Simulation summary

| Crystal | Space group | Method | Result |
|---|---|---|---|
| CaBe2N2 | Pnma | r²SCAN | volume of the conventional unit cell (20 atoms) 180.8 Å³ |
| LaY$_{4}$Al$_{2}$ | R$\bar{3}$m | r²SCAN | volume of the conventional unit cell (hexagonal axes, Z = 3) 597.7 Å³; volume per atom 28.46 Å³ |
| GdHgSbO | P4/nmm | r²SCAN | volume of the conventional unit cell (Z = 2) 174.7 Å³ |
| Bi$_{2}$ClF$_{5}$ | Immm | r²SCAN | volume of the conventional unit cell 255.0 Å³; number of formula units Z 2; volume per atom 15.94 Å³ |
| InGa2P3 | P63mc | PET-OMAD-S (machine-learned potential) | volume of the conventional unit cell 262.3 Å³; number of atoms in the cell 12; volume per atom 21.86 Å³ |
| Ti$_{2}$TaMoRh$_{2}$ | P4mm | r²SCAN | volume of the conventional unit cell 93.75 Å³; number of formula units Z 1 |
| InB3P2Sb2 | Cmm2 | DFT-LDA | volume of the conventional unit cell 281.8 Å³; number of atoms in the cell 16 |
| SrSnSe$_{3}$ | C2 | GGA-PBEsol | volume of the conventional unit cell (Z = 2) 306.2 Å³; volume per atom 30.62 Å³ |